crystal & space group & functional & result \\
\hline
rhombohedral Ra$_{4}$BiP$_{3}$H$_{4}$ & R3m, rhombohedral & PET-MAD-S 1.6 (machine-learned potential) & cell volume V (hexagonal axes, Z = 3) 1020 Å³ \\
Li2AuTl & F-43m & PW91 & cell volume V (16 atoms) 295.8 Å³; volume per atom 18.49 Å³ \\
AgIrCuAl3 & P2/m & SevenNet-0 (machine-learned potential) & cell volume V (6 atoms) 104.6 Å³ \\
orthorhombic ClO$_{2}$F$_{3}$ & Pnma, orthorhombic & r²SCAN & cell volume V 338.2 Å³; number of formula units Z 4 \\
cubic K$_{4}$Mn$_{3}$SnCl$_{12}$ & Im$\bar{3}$m, cubic & r2SCAN+U+rVV10 & cell volume V 1077 Å³; number of formula units Z 2 \\
GaAl3PAs3 & Pm & GFN1-xTB (tight binding) & cell volume V (8 atoms) 176.1 Å³ \\
Ag2HgGeTe2S2 & C2 & HSE06+D3 & cell volume V 411.7 Å³; number of atoms in the cell 16 \\
TlBiS2 & I41/amd & r2SCAN+rVV10 & cell volume V (Z = 4) 416.2 Å³ \\
trigonal In$_{2}$Ga$_{5}$AlP$_{8}$ & P3m1, trigonal & PBEsol & cell volume V 342.8 Å³; number of formula units Z 1 \\
GaAlAs2 & Cm & PET-OMat-S (machine-learned potential) & cell volume V 378.8 Å³; number of atoms in the cell 16 \\
tetragonal ZnAl$_{2}$Te$_{4}$ & I$\bar{4}$, tetragonal & LDA & cell volume V (Z = 2) 403.6 Å³ \\
orthorhombic YNiSn$_{2}$ & Cmcm, orthorhombic & PBEsol & cell volume V (Z = 4) 342.1 Å³ \\
CsGeBrI2 & Pmm2 & PET-MAD-S 1.6 (machine-learned potential) & cell volume V (10 atoms) 418.1 Å³; volume per atom 41.81 Å³ \\
MoPtNi2 & I-4m2 & PBEsol & cell volume V (8 atoms) 101.3 Å³ \\
h-LuMnO$_{3}$ & P6$_{3}$cm, hexagonal & r2SCAN0 & cell volume V 354.0 Å³; number of formula units Z 6 \\
FeB-type TiSi & Pnma, orthorhombic & r²SCAN & cell volume V (8 atoms) 117.9 Å³ \\
monoclinic Zr$_{2}$Sn$_{2}$S$_{5}$Se$_{3}$ & Pm, monoclinic & r2SCAN+D3(BJ) & cell volume V 292.1 Å³; number of formula units Z 1 \\
AlGa4NPAs3 & Cm & r²SCAN & cell volume V (20 atoms) 391.1 Å³ \\
cubic TiO$_{2}$ & Fd$\bar{3}$m, cubic & rigid-ion Morse (force field) & cell volume V 558.6 Å³; number of formula units Z 8 \\
V3C & Cmcm & vdW-DF2 & cell volume V (Z = 4) 182.6 Å³ \\
TbCuO2 & P63/mmc & r²SCAN & cell volume V 124.3 Å³; number of formula units Z 2 \\
tetragonal AgCd$_{2}$AlO$_{4}$ & I$\bar{4}$2m, tetragonal & r²SCAN & cell volume V (Z = 2) 229.1 Å³; volume per atom 14.32 Å³ \\
CsLi2SeCl & I4mm & HSE06 & cell volume V (10 atoms) 260.7 Å³ \\
tetragonal AgBS$_{2}$ & I$\bar{4}$2d, tetragonal & r²SCAN & cell volume V (Z = 4) 258.2 Å³ \\
NdCoSi & P4/nmm & r²SCAN & cell volume V 114.2 Å³; number of atoms in the cell 6; volume per atom 19.04 Å³ \\
tetragonal AgCuAl$_{2}$S$_{4}$ & I$\bar{4}$, tetragonal & PBE & cell volume V 322.3 Å³; number of formula units Z 2 \\
trigonal NiPd & P$\bar{3}$m1, trigonal & EAM (force field) & cell volume V 78.90 Å³; number of atoms in the cell 6 \\
Zr5Ta & P-62m & PET-OMat-S (machine-learned potential) & cell volume V 134.7 Å³; number of formula units Z 1 \\
cubic Rb$_{2}$NaScF$_{6}$ & Fm$\bar{3}$m, cubic & r2SCAN0 & cell volume V 622.0 Å³; number of atoms in the cell 40 \\
Mg2PbZnTe4 & R3m & MACE-MPA-0 (machine-learned potential) & cell volume V (hexagonal axes, 24 atoms) 872.2 Å³; volume per atom 36.34 Å³ \\
monoclinic Si$_{6}$Sb$_{3}$As & Pm, monoclinic & HSE06+D3 & cell volume V 235.7 Å³; number of formula units Z 1 \\
cubic CdIrNiPb & F$\bar{4}$3m, cubic & r2SCAN-L & cell volume V 278.4 Å³; number of atoms in the cell 16; volume per atom 17.40 Å³ \\